At the r2SCAN level, YScFe4 (F-43m, No. 216) shows a total magnetic moment per atom of 1.19 Bohr magnetons per atom.
According to PBEsol, RuRhCo6 (Pmm2, No. 25) (+2% biaxial strain in the (001) plane, other dimensions held) has a total magnetic moment per atom of 1.17 Bohr magnetons per atom.
According to MS-B86bl, Ta2Co3Ir (R-3m, No. 166) has a total magnetic moment per atom of 0.55 Bohr magnetons per atom.
According to r2SCAN, Eu3(BO3)2F3 (C2/c) has a total magnetic moment per atom of 1.29 Bohr magnetons per atom.
At the r²SCAN+U level, Fe5Ge3O12 (Fdd2, No. 43) shows a total magnetic moment per atom of 0.00 Bohr magnetons per atom.
According to PBEsol, Sc4ZrFe5 (P4/mmm) has a total magnetic moment per atom of 0.24 Bohr magnetons per atom.
At the r²SCAN+rVV10 level, La5Ga12 (R-3m) shows a total magnetic moment per atom of 0.00 Bohr magnetons per atom.
According to r²SCAN+rVV10, Cs2MgHgBr6 (Fm-3m, No. 225) has a total magnetic moment per atom of 0.00 Bohr magnetons per atom.
At the PBEsol level, Mn3Co4Sn (P4/mmm, No. 123) shows a total magnetic moment per atom of 1.63 Bohr magnetons per atom.
At the vdW-DF2 level, Sr2FeNbO6 (I4/m) (remark: not the ground state) shows a total magnetic moment per atom of 0.50 Bohr magnetons per atom.
At the PBEsol level, Co6Sn5Al (Cmmm, No. 65) (spins alternating (001) planes) shows a total magnetic moment per atom of 0.00 Bohr magnetons per atom.
According to r2SCAN, Rb2NaPuOF5 (I4mm, No. 107) has a total magnetic moment per atom of 0.40 Bohr magnetons per atom.
At the revTPSS level, ScNi2Cd (Fm-3m) (on the lattice of ScPd2Cd) shows a total magnetic moment per atom of 0.00 Bohr magnetons per atom.
At the PBEsol level, ZrV2TaN4 (P2/m, No. 10) (remark: doubtful: the run may have ended in a false, metastable or unconverged electronic or spin state) shows a total magnetic moment per atom of 0.04 Bohr magnetons per atom.
At the r2SCAN level, Mn2GaPo (I4/mmm) shows a total magnetic moment per atom of 0.00 Bohr magnetons per atom.
According to r2SCAN, Mn3NiAl4 (Pmmm) has a total magnetic moment per atom of 0.00 Bohr magnetons per atom.